Computed values

- Mn2InGa in P4/mmm: SCAN+rVV10 (remark: doubtful) volume of the conventional unit cell 62.68 Å³, number of formula units Z 1
- orthorhombic dicobalt phosphide: PET-OMat-S (machine-learned potential) volume of the conventional unit cell (Z = 4) 128.5 Å³, volume per atom 10.71 Å³
- Mg3ZnO4 (magnesium zinc oxide) in Cmmm: r²SCAN unit-cell volume (16 atoms) 149.9 Å³
- Ti5Rh6Pd intermetallic in Immm: r²SCAN unit-cell volume 350.6 Å³, number of formula units Z 2
- SnGe5Si2 in I-4: SevenNet-0 (machine-learned potential) unit cell volume (16 atoms) 383.2 Å³, volume per atom 23.95 Å³
- WTa3O8 (tungsten tantalum oxide) in Pmmm: GGA-PBE unit cell volume (12 atoms) 142.2 Å³
- AlNbC2 (aluminum niobium carbide) in P63mc: GGA-PBEsol volume of the unit cell 105.8 Å³, number of formula units Z 2
- CsHICl in Pbcm: r2SCAN+rVV10 volume of the conventional unit cell 560.8 Å³, number of formula units Z 4
- Ti3NbAl6Pt6 in Pmm2: r2SCAN+D3(BJ) unit cell volume 241.5 Å³, number of atoms in the cell 16
- Mg2Au3 in I4/mmm: r²SCAN volume of the conventional unit cell 175.0 Å³, number of formula units Z 2, volume per atom 17.50 Å³
- Li2MgH4 (lithium magnesium hydride) in I4/mmm: r2SCAN+rVV10 cell volume V 131.6 Å³, number of formula units Z 2
- Mg2HgSeTe2 in Cm: HSE12s cell volume V 380.0 Å³, number of formula units Z 2